First-principles data

With r2SCAN+rVV10, we obtain for Cu2Ga2Te3S (space group Fmm2) a volume of the conventional unit cell of 785.0 Å³, a number of formula units Z of 4 and a volume per atom of 24.53 Å³.
Calculations on trigonal CaGeMoO₆ (space group P312, trigonal) with rVV10 yield a volume of the conventional unit cell of 114.2 Å³ and a number of formula units Z of 1.
Calculations on tetragonal W₆TiTa (space group P4/mmm, tetragonal) with mBEEF yield a volume of the conventional unit cell of 124.4 Å³ and a number of atoms in the cell of 8.
Calculations on tetragonal GaInCuAgSe₄ (space group I4̄, tetragonal) with PET-OMat-S (machine-learned potential) yield a volume of the conventional unit cell (16 atoms) of 409.0 Å³.
Calculations on orthorhombic LuSi (space group Cmcm, orthorhombic) with SevenNet-0 (machine-learned potential) yield a volume of the conventional unit cell of 161.8 Å³, a number of formula units Z of 4 and a volume per atom of 20.22 Å³.
Calculations on B2 CoBe with MACE-MPA-0 (machine-learned potential) yield a volume of the conventional unit cell (Z = 1) of 17.31 Å³.
With PET-OMat-S (machine-learned potential), we obtain for HfSi2CGe2 (space group P3m1) a volume of the conventional unit cell (Z = 1) of 99.65 Å³.
Calculations on Ba2Tl3Ga (space group P21/m) with DFT-r2SCAN yield a volume of the conventional unit cell of 386.4 Å³ and a number of formula units Z of 2.
With PET-MAD-S 1.6 (machine-learned potential), we obtain for NbMo5 (space group Cmmm) a volume of the conventional unit cell of 193.5 Å³ and a number of formula units Z of 2.
With r2SCAN+D3(BJ), we obtain for cubic Ga (space group Fm3̄m, cubic) a volume of the conventional unit cell (4 atoms) of 69.91 Å³ and a volume per atom of 17.48 Å³.
Calculations on hexagonal Y₃SiN₂ (space group P6₃/mmc, hexagonal) with DFT-PBEsol yield a volume of the conventional unit cell (12 atoms) of 204.5 Å³ and a volume per atom of 17.04 Å³.
Calculations on cubic perovskite AlLaO₃ with DFT-PBE yield a volume of the conventional unit cell (Z = 1) of 55.72 Å³ and a volume per atom of 11.14 Å³.
Calculations on hexagonal SnPdAu₂ (space group P6̄m2, hexagonal) with DFT-PBEsol yield a volume of the conventional unit cell (Z = 1) of 80.89 Å³.
Calculations on NiAs-type CuSn with DFT-HSE06 yield a volume of the conventional unit cell of 75.63 Å³ and a number of formula units Z of 2.
Calculations on tetragonal Ni₂Ru₂GeSi (space group P4mm, tetragonal) with DFT-HSE06 yield a volume of the conventional unit cell (6 atoms) of 75.80 Å³ and a volume per atom of 12.63 Å³.
Calculations on monoclinic In₄ISe₂S (space group Cm, monoclinic) with DFT-PBE yield a volume of the conventional unit cell (Z = 2) of 522.5 Å³.